DFT results

r2SCAN run on Ca3Pt4In7 (space group C2/m) finished: average volume per atom = 22.4 Å³/atom
HSE06 run on GaAl2Sb3 (space group I-4m2) finished: average volume per atom = 29.2 Å³/atom
r²SCAN+U run on NiZrO3 (nickel zirconium oxide) (space group Cmcm) finished: average volume per atom = 10.2 Å³/atom
r2SCAN run on Ca7 Cl2 H12 (space group P-6) finished: average volume per atom = 13.1 Å³/atom